DFT results

crystal  space group  functional  result
Heusler MgNi2Sb  -  optB88-vdW  unit cell volume (Z = 4) 236.4 Å³
trigonal InGa3Se5  P3m1  r2SCAN+rVV10  conventional cell volume (Z = 1) 225.5 Å³